Calculated properties

monoclinic Ga3N4Sb (space group Cm, no. 8)
functional: PBEsol
cell volume (16 atoms): 203.4 Å³

Cs3FeS3 (space group R3m)
functional: r²SCAN
unit-cell volume (hexagonal axes, Z = 3): 783.5 Å³

cubic CLu3Mg (space group Pm-3m, no. 221)
functional: r²SCAN
conventional cell volume (Z = 1): 112.5 Å³

monoclinic C12H9EuN2O8 (space group Cc, no. 9)
functional: r2SCAN+rVV10
cell volume V (Z = 4): 1315 Å³
volume per atom: 10.27 Å³